DFT results

## SnMg$_{2}$GeO$_{6}$ (R3)
LDA results
atomic volume: 10.2 Å³ per atom

## Sr2Rh2Sn (Fdd2)
r2SCAN results
strontium 4d density of states at the Fermi energy per eV per strontium atom: 0.33
rhodium 4d density of states at the Fermi energy per eV per rhodium atom: 0.62
tin 5s density of states at the Fermi energy per eV per tin atom: 0.037
tin 5p density of states at the Fermi energy per eV per tin atom: 0.82

## copper tin germanide (Cu$_{5}$SnGe) (P4/mmm)
r2SCAN results
interband ε$_{2}$ at 0.5 eV: 49
interband ε$_{2}$ at 0.75 eV: 17
interband ε$_{2}$ at 1 eV: 9.7
interband ε$_{2}$ at 1.25 eV: 7.6
interband ε$_{2}$ at 1.5 eV: 6.7
interband ε$_{2}$ at 2 eV: 7.7

## KAgNpS3 (Cmcm), at 300 K
r2SCAN results
median speed of heat-carrying phonons along the lowest-κ direction: 1.1 km s⁻¹
median lifetime of phonons carrying heat along the worst-conducting direction: 17 ps

## lead tin sulfide (Pb$_{2}$SnS$_{3}$) (Pmmn), (010)-oriented surface, 6.2 Å thick
HSE06+BSE results
exciton binding energy (lowest direct state): 0.564 eV
lowest bright exciton energy: 0.931 eV

## calcium platinum nitride (CaPtN) (P4$_{2}$/mmc)
r2SCAN-L results
atomic volume: 16.9 Å³ per atom

## manganese platinum oxide (MnPtO$_{4}$) (I4$_{1}$md)
MACE-MPA-0 (machine-learned potential) results
remark: without LO-TO splitting
highest Γ-point phonon frequency: 620 cm-1

## lithium erbium germanide (LiErGe) (P$\bar{6}$2m)
r2SCAN+SOC results
remark: The undoped crystal's own electrons and holes change the coefficient by 10 μV/K or more up to 10²⁰ per cm³ at 300 K, up to 10²⁰ at 600 K and up to 10²¹ at 900 K, and the second set's often at heavier doping and lower temperature too. Those values, of which some even have their sign reversed, hang on the overlap, and on giving electrons and holes the same relaxation time. r2SCAN can close a real gap. In the DFT code and without spin-orbit coupling, HSE06 gives these bands no gap
Seebeck coefficient at zero doping and 300 K with 1/τ(E) ∝ DOS(E): -56 μV K⁻¹
Seebeck coefficient at zero doping and 600 K with 1/τ(E) ∝ DOS(E): -58 μV K⁻¹
Seebeck coefficient at zero doping and 900 K with 1/τ(E) ∝ DOS(E): -51 μV K⁻¹

## Ti4Ni5Ga (P4/mmm)
PET-OMat-S (machine-learned potential) results
lowest zone-center optical phonon frequency (negative if imaginary): 58.85 cm-1

## GaAl3PAs3 (Cm), -1.5% biaxial strain in the (010) plane, other dimensions held
r2SCAN results
calculated lowest direct bandgap: 2.082 eV

## chromium tin oxide (CrSnO$_{4}$) (C2/m)
r2SCAN+U shifted to the HSE06 gap results
calculated blueshift of the absorption onset from the bandgap: 0.01 eV
photon energy at which the direct absorption coefficient reaches 10 μm⁻¹: 1.97 eV
ideal solar cell efficiency for a 0.5 μm thick absorber with direct absorption only: 24.6 %

## Mg3TiRh4 (R-3m), (11-20) surface, 4.3 Å film
PBEsol results
electronic DOS in a window of about ±0.2 eV centered on the Fermi energy: 0.757 states/eV per atom

## HfGe$_{2}$/AlAs(110) Schottky contact
r2SCAN with HSE06 band edges results
remark: this method failed a lab check: a barrier's change between two contacts on one III–V crystal; this method failed a lab check: a barrier's change between two nitrides or other such compounds on Si or Ge
barrier height Φ$_{Bn}$: 0.865 eV
barrier height Φ$_{Bp}$: 1.13 eV

## lithium plutonium nitride (LiPuN$_{2}$) (I4$_{1}$/amd)
r2SCAN results
interband ε$_{2}$ at 3 eV: 7.0
interband ε$_{2}$ at 5 eV: 8.1

## Y$_{3}$PTe$_{2}$ (P$\bar{3}$m1)
r2SCAN results
electronic DOS in a window of about ±0.2 eV centered on the Fermi energy: 0.437 states/eV per atom
free-carrier plasma energy averaged over all directions: 3.737 eV
free-carrier plasma energy in the ab plane: 3.854 eV
c-axis Drude plasma frequency: 3.491 eV
direction-averaged resistivity scaling figure of merit (ρ$_{0λ}$): 21.57 10⁻¹⁶ Ω m²
in-plane ρ$_{0}$ × λ (⊥ c): 21.34 10⁻¹⁶ Ω m²

## AuIn3Sb2Te2 (P-4m2)
PBEsol results
mass density: 6.412 g/cm3
mean nearest-neighbour distance: 2.775 angstrom
lattice parameter a: 4.584 angstrom
cell length c: 12.82 angstrom
mean distance d$_{avg}$ of the 4 nearest atoms from the Au site: 2.711 angstrom